First-principles data

* hexagonal niobium gallium carbide Nb3GaC2 (P63/mmc): r2SCAN meta-GGA number of 4d electrons per niobium atom in filled states 4.0, occupied Nb 4d band center relative to the Fermi level -3.64 eV, number of 4s electrons per gallium atom in filled states 1.1, occupied Ga 4s band center relative to the Fermi level -6.50 eV, number of 4p electrons per gallium atom in filled states 2.1, occupied Ga 4p band center relative to the Fermi level -3.07 eV
* triclinic C12H18CdN10O10P2 (P-1): r²SCAN+rVV10 number of 4d electrons per cadmium atom in filled states 10, band center ε_4d − E_VBM of occupied Cd states -5.35 eV, number of 2p electrons per carbon atom in filled states 2.8, band center ε_2p − E_VBM of occupied C states -4.87 eV, number of 3p electrons per phosphorus atom in filled states 1.1, band center ε_3p − E_VBM of occupied P states -5.04 eV
* FePdSb6 (C2/m): r2SCAN meta-GGA number of 5p electrons per antimony atom in filled states 3.3, occupied Sb 5p band center relative to the Fermi level -3.20 eV
* rhombohedral AtLaS (R-3m): r²SCAN+rVV10 number of 5d electrons per lanthanum atom in filled states 1.7, number of 4f electrons per lanthanum atom in filled states 0.2, band center ε_4f − E_VBM of occupied La states -1.24 eV, number of 3p electrons per sulfur atom in filled states 4.7, band center ε_3p − E_VBM of occupied S states -1.95 eV, number of 6p electrons per astatine atom in filled states 5.3
* monoclinic rubidium thallium tin selenide RbTlSnSe3 (C2/m): r²SCAN+rVV10 number of 4p electrons per rubidium atom in filled states 6.0, band center ε_4p − E_VBM of occupied Rb states -10.46 eV, number of 6s electrons per thallium atom in filled states 1.9, band center ε_6s − E_VBM of occupied Tl states -4.40 eV, number of 6p electrons per thallium atom in filled states 0.9, number of 5s electrons per tin atom in filled states 1.2
* C11H10Br2O3 (P21): r²SCAN+rVV10 number of 4p electrons per bromine atom in filled states 4.9, band center ε_4p − E_VBM of occupied Br states -2.69 eV
* hexagonal Rh5PdSn3 intermetallic (P63/mcm): r2SCAN meta-GGA number of 4d electrons per rhodium atom in filled states 8.4, occupied Rh 4d band center relative to the Fermi level -2.37 eV, number of 4d electrons per palladium atom in filled states 9.4, occupied Pd 4d band center relative to the Fermi level -2.66 eV, number of 5s electrons per tin atom in filled states 1.3, occupied Sn 5s band center relative to the Fermi level -8.31 eV
* Ca2MnAs2 (Cmc21): r2SCAN meta-GGA number of 3d electrons per manganese atom in filled states 5.5, band center ε_3d − E_VBM of occupied Mn states -2.73 eV, number of 4s electrons per arsenic atom in filled states 1.8, band center ε_4s − E_VBM of occupied As states -9.91 eV, number of 4p electrons per arsenic atom in filled states 4.8, band center ε_4p − E_VBM of occupied As states -1.73 eV
* orthorhombic SrAg2Ga3 intermetallic (Cmcm): r2SCAN meta-GGA number of 4d electrons per silver atom in filled states 9.7, occupied Ag 4d band center relative to the Fermi level -5.55 eV, number of 4s electrons per gallium atom in filled states 1.3, occupied Ga 4s band center relative to the Fermi level -6.68 eV, number of 4p electrons per gallium atom in filled states 2.5, occupied Ga 4p band center relative to the Fermi level -3.10 eV
* tetragonal NNiSiSr (P4/nmm): r2SCAN meta-GGA number of 3d electrons per nickel atom in filled states 8.9, occupied Ni 3d band center relative to the Fermi level -2.48 eV, number of 3p electrons per silicon atom in filled states 2.6, occupied Si 3p band center relative to the Fermi level -4.02 eV, number of 2p electrons per nitrogen atom in filled states 4.6, occupied N 2p band center relative to the Fermi level -3.03 eV
* rhombohedral NaSSbSe (R3m): r2SCAN meta-GGA number of 5s electrons per antimony atom in filled states 2.0, band center ε_5s − E_VBM of occupied Sb states -7.89 eV, number of 5p electrons per antimony atom in filled states 2.3, number of 4p electrons per selenium atom in filled states 4.7, band center ε_4p − E_VBM of occupied Se states -2.31 eV, number of 3p electrons per sulfur atom in filled states 4.8
* RaAcAgS3 (C2/m): r²SCAN+rVV10 number of 4d electrons per silver atom in filled states 9.9, band center ε_4d − E_VBM of occupied Ag states -2.92 eV, number of 6d electrons per actinium atom in filled states 1.9, number of 5f electrons per actinium atom in filled states 0.5, band center ε_5f − E_VBM of occupied Ac states -2.58 eV, number of 3p electrons per sulfur atom in filled states 5.0
* tetragonal zirconium aluminum germanide ZrAl2Ge (I4/mmm): r2SCAN meta-GGA number of 4p electrons per germanium atom in filled states 2.6, occupied Ge 4p band center relative to the Fermi level -4.00 eV
* orthorhombic Sc4PdGa3 intermetallic (Pmm2): r2SCAN meta-GGA number of 3d electrons per scandium atom in filled states 1.8, occupied Sc 3d band center relative to the Fermi level -1.65 eV, number of 4d electrons per palladium atom in filled states 9.2, occupied Pd 4d band center relative to the Fermi level -3.70 eV, number of 4s electrons per gallium atom in filled states 1.2, occupied Ga 4s band center relative to the Fermi level -6.52 eV
* monoclinic NSc3Te3 (P21/c): r2SCAN meta-GGA number of 3d electrons per scandium atom in filled states 1.6, band center ε_3d − E_VBM of occupied Sc states -2.90 eV, number of 2p electrons per nitrogen atom in filled states 4.2, band center ε_2p − E_VBM of occupied N states -3.54 eV, number of 5s electrons per tellurium atom in filled states 1.8, band center ε_5s − E_VBM of occupied Te states -11.01 eV
* monoclinic rubidium chromium selenide RbCr5Se8 (C2/m): r2SCAN meta-GGA number of 4p electrons per rubidium atom in filled states 6.0, band center ε_4p − E_VBM of occupied Rb states -11.59 eV, number of 3d electrons per chromium atom in filled states 4.7, band center ε_3d − E_VBM of occupied Cr states -2.34 eV, number of 4p electrons per selenium atom in filled states 4.7, band center ε_4p − E_VBM of occupied Se states -3.00 eV
* cubic Ga4GeS4 (Pa-3): r2SCAN meta-GGA number of 4s electrons per gallium atom in filled states 1.0, band center ε_4s − E_VBM of occupied Ga states -6.40 eV, number of 4p electrons per gallium atom in filled states 1.7, number of 4s electrons per germanium atom in filled states 1.2, band center ε_4s − E_VBM of occupied Ge states -7.96 eV, number of 4p electrons per germanium atom in filled states 2.9
* orthorhombic La2Ni5Zn5 intermetallic (Pmmm): r2SCAN meta-GGA number of 5d electrons per lanthanum atom in filled states 2.7, occupied La 5d band center relative to the Fermi level -2.71 eV, number of 4f electrons per lanthanum atom in filled states 0.2, occupied La 4f band center relative to the Fermi level -1.80 eV, number of 3d electrons per nickel atom in filled states 9.0, occupied Ni 3d band center relative to the Fermi level -1.78 eV
* tetragonal La8RuIr5 intermetallic (I-4): r2SCAN meta-GGA number of 5d electrons per iridium atom in filled states 8.1, occupied Ir 5d band center relative to the Fermi level -2.26 eV
* orthorhombic francium fluoride FrF3 (P212121): r2SCAN meta-GGA number of 2p electrons per fluorine atom in filled states 5.3, band center ε_2p − E_VBM of occupied F states -1.48 eV
* monoclinic lanthanum cobalt sulfide La12Co5S (C2/m): r²SCAN+rVV10 number of 3p electrons per sulfur atom in filled states 4.4, occupied S 3p band center relative to the Fermi level -4.52 eV
* orthorhombic potassium thallium mercury selenide KTlHgSe2 (Pccm): r²SCAN+rVV10 number of 3p electrons per potassium atom in filled states 6.0, band center ε_3p − E_VBM of occupied K states -13.79 eV, number of 6s electrons per thallium atom in filled states 2.0, band center ε_6s − E_VBM of occupied Tl states -4.54 eV, number of 6p electrons per thallium atom in filled states 1.0, number of 5d electrons per mercury atom in filled states 9.9
* rhombohedral CrLaO3: r²SCAN+U number of 5d electrons per lanthanum atom in filled states 1.1, band center ε_5d − E_VBM of occupied La states -3.59 eV, number of 4f electrons per lanthanum atom in filled states 0.2, band center ε_4f − E_VBM of occupied La states -2.65 eV, number of 3d electrons per chromium atom in filled states 4.1, band center ε_3d − E_VBM of occupied Cr states -2.33 eV
* orthorhombic CaIrCu intermetallic (Imma): r2SCAN meta-GGA number of 5d electrons per iridium atom in filled states 8.4, occupied Ir 5d band center relative to the Fermi level -2.74 eV, number of 3d electrons per copper atom in filled states 9.8, occupied Cu 3d band center relative to the Fermi level -3.18 eV
* cubic copper cobalt gallium selenide CuCo4GaSe8 (F-43m): r2SCAN meta-GGA number of 4p electrons per gallium atom in filled states 1.7, number of 4p electrons per selenium atom in filled states 4.5, band center ε_4p − E_VBM of occupied Se states -3.73 eV
* monoclinic BiP2Sc6Te3 (C2/m): r2SCAN meta-GGA number of 3p electrons per phosphorus atom in filled states 4.1, occupied P 3p band center relative to the Fermi level -3.56 eV, number of 5s electrons per tellurium atom in filled states 1.7, occupied Te 5s band center relative to the Fermi level -12.23 eV, number of 5p electrons per tellurium atom in filled states 4.7, occupied Te 5p band center relative to the Fermi level -3.86 eV
* triclinic C3H4KN3OS3 (P-1): r²SCAN+rVV10 number of 2p electrons per nitrogen atom in filled states 3.6, band center ε_2p − E_VBM of occupied N states -5.92 eV, number of 1s electrons per hydrogen atom in filled states 0.4, band center ε_1s − E_VBM of occupied H states -8.01 eV, number of 3p electrons per sulfur atom in filled states 4.4, band center ε_3p − E_VBM of occupied S states -1.56 eV
* orthorhombic BaGeLa2N4 (Cmcm): r2SCAN meta-GGA number of 5p electrons per barium atom in filled states 5.9, band center ε_5p − E_VBM of occupied Ba states -12.56 eV, number of 5d electrons per lanthanum atom in filled states 1.5, band center ε_5d − E_VBM of occupied La states -1.99 eV, number of 4f electrons per lanthanum atom in filled states 0.2, band center ε_4f − E_VBM of occupied La states -1.16 eV
* triclinic C6H14Cl4N2Pd (P-1): r²SCAN+rVV10 number of 2p electrons per nitrogen atom in filled states 2.7, band center ε_2p − E_VBM of occupied N states -7.31 eV, number of 1s electrons per hydrogen atom in filled states 0.6, band center ε_1s − E_VBM of occupied H states -6.04 eV, number of 4d electrons per palladium atom in filled states 8.8, band center ε_4d − E_VBM of occupied Pd states -1.65 eV
* hexagonal lanthanum palladium antimonide La2PdSb2 (P63mc): r²SCAN+rVV10 number of 5d electrons per lanthanum atom in filled states 2.0, occupied La 5d band center relative to the Fermi level -2.53 eV, number of 4f electrons per lanthanum atom in filled states 0.2, occupied La 4f band center relative to the Fermi level -1.72 eV, number of 4d electrons per palladium atom in filled states 9.4, occupied Pd 4d band center relative to the Fermi level -3.15 eV
* triclinic C7H14F3O3STe2 (P-1): r²SCAN+rVV10 number of 5s electrons per tellurium atom in filled states 1.8, band center ε_5s − E_VBM of occupied Te states -10.78 eV, number of 5p electrons per tellurium atom in filled states 3.6, band center ε_5p − E_VBM of occupied Te states -2.60 eV, number of 3p electrons per sulfur atom in filled states 1.4, band center ε_3p − E_VBM of occupied S states -7.21 eV
* tetragonal As3GeNi4Sr2 (P-4m2): r2SCAN meta-GGA number of 4s electrons per arsenic atom in filled states 1.7, occupied As 4s band center relative to the Fermi level -11.60 eV, number of 4p electrons per arsenic atom in filled states 4.0, occupied As 4p band center relative to the Fermi level -3.82 eV